r²SCAN predicts that tetragonal YTi2Al4 (I4/mmm) has a volume of 18 Å^3/atom.

HSE gives tetragonal Cs4VSe4 (I4_1/acd) a calculated electronic band gap of 1.6 eV.

r2SCAN with HSE06 band edges gives N_O in rhombohedral RbDyO2 (R-3m) (remark: 4f levels left out) an ε(+/0) − Ev of 1.41 eV and an Ec − ε(+/0) of 3.67 eV.

r2SCAN+U shifted to the HSE06 gap predicts that orthorhombic Ra2UO4 (Pbam) has a calculated onset–gap separation (E_onset − E_gap) of 0.15 eV, an E_onset (direct absorption, α = 10/μm) of 3.01 eV, a direct absorption coefficient at 589 nm of 1.9 per μm and an ideal PCE at 0.5 μm absorber thickness (direct transitions only) of 23.7 %.

r2SCAN + SOC gives mobile holes (h⁺) in hexagonal LaAuSn (P6_3mc) (remark: The undoped crystal's own electrons and holes change the coefficient by 10 μV/K or more up to 10²⁰ per cm³ at 300 K, up to 10²⁰ at 600 K and up to 10²⁰ at 900 K, and the second set's often at heavier doping and lower temperature too. Those values, of which some even have their sign reversed, hang on the overlap, and on giving electrons and holes the same relaxation time. r2SCAN can close a real gap) a 900 K Seebeck coefficient when doped to 1e+18 carriers per cubic centimeter of 5 μV/K, a 900 K Seebeck coefficient when doped to 1e+19 carriers per cubic centimeter of 7 μV/K, a 900 K Seebeck coefficient when doped to 1e+20 carriers per cubic centimeter of 24 μV/K and a 900 K Seebeck coefficient when doped to 1e+21 carriers per cubic centimeter of 65 μV/K.

r²SCAN gives monoclinic Sr3UO2(TeO3)4 (C2/c) a ΔHf of -2.2 eV per atom.

optB88-vdW predicts that VFeRhPt (Pmmm) (+1% uniaxial strain along [001]) (remark: doubtful) has a net magnetization of 0.4 Bohr magnetons per atom.

r2SCAN+rVV10 gives a-Zr0.76Hf0.14Ta0.1O2.05 (remark: a learned potential made the glass) a κ_min (Cahill-Pohl, 300 K) of 1.0 W/m·K, a κ_min (Cahill-Pohl, high-T limit) of 1.2 W/m·K, a compressional wave velocity of 5.45 km s⁻¹ and a vT of 2.88 km s⁻¹.